Simulation summary

Compound & Symmetry & Case & Method & Remark & Result \\
\hline
RbLaW$_{2}$O$_{8}$ (rubidium lanthanum tungstate) & C2/m & W vacancy, 4i position, fractional coordinates 0.3, 0, 0.07 & r2SCAN with HSE06 band edges & - & unpaired electrons (charge +3) 1; unpaired electrons (charge +1) 3; unpaired electrons (charge 0) 0.00; unpaired electrons (charge -1) 1; unpaired electrons (charge -3) 1 \\
MgNiO$_{2}$ & P4/mmm & - & PBEsol & doubtful & formation energy -1.72 eV per atom \\
Y$_{12}$Cu$_{5}$Al & Immm & - & r2SCAN & - & mean Bader basin volume (Y) 22.4 Å³; mean Bader basin volume (Cu) 29.6 Å³; mean Bader basin volume (Al) 45.5 Å³ \\
Tl$_{2}$Pb$_{2}$O$_{3}$ & I2$_{1}$3 & - & r2SCAN & - & shear modulus 3 GPa; Young's modulus 7 GPa \\